With r2SCAN meta-GGA, we obtain for Pd2Au3Sn2 (C2/m) a CIELAB lightness L* of 84, an a* value of 1, a CIELAB b* of 9 and a CIELAB chroma of 9.

With r2SCAN meta-GGA, we obtain for Ca2Ag3InGe4 (P-4m2) a CIELAB lightness L* of 74, an a* value of 1, a CIELAB b* of -3 and a CIELAB chroma of 3.

Calculations on Sc3Ni4 (R-3) with r2SCAN meta-GGA yield a CIELAB lightness L* of 78, an a* value of 2, a CIELAB b* of 2 and a CIELAB chroma of 3.

With r2SCAN meta-GGA, we obtain for Fe2NiGaN (P4/mmm) a CIELAB lightness L* of 76, an a* value of 0.00, a CIELAB b* of 4 and a CIELAB chroma of 4.

Calculations on CaLaMg4 (Imm2) with r2SCAN meta-GGA yield a CIELAB lightness L* of 86, an a* value of -1, a CIELAB b* of 8 and a CIELAB chroma of 8.

Calculations on Zr3IrAl3 (Cmcm) with r2SCAN meta-GGA yield a CIELAB lightness L* of 76, an a* value of 0.00, a CIELAB b* of 6 and a CIELAB chroma of 6.

Calculations on Sc2AuSi2 (C2/m) with r2SCAN meta-GGA yield a CIELAB lightness L* of 75, an a* value of -2, a CIELAB b* of 2 and a CIELAB chroma of 3.

Calculations on Sm5Ga3 (P4/ncc) with r2SCAN meta-GGA yield a CIELAB lightness L* of 76, an a* value of 7, a CIELAB b* of 9 and a CIELAB chroma of 11.

Calculations on ScTi2 (Cmcm) with r2SCAN meta-GGA yield a CIELAB lightness L* of 79, an a* value of -1, a CIELAB b* of -1 and a CIELAB chroma of 2.

Calculations on Rb2Au2Sn (C2/c) with r2SCAN meta-GGA yield a CIELAB lightness L* of 74, an a* value of 1, a CIELAB b* of -3 and a CIELAB chroma of 3.

Calculations on LaYbZn2 (Fm-3m) with r2SCAN meta-GGA yield a CIELAB lightness L* of 80, an a* value of 2, a CIELAB b* of -9 and a CIELAB chroma of 9.

With r2SCAN meta-GGA, we obtain for Lu2Rh2O7 pyrochlore a CIELAB lightness L* of 52, an a* value of 0.00, a CIELAB b* of -8 and a CIELAB chroma of 8.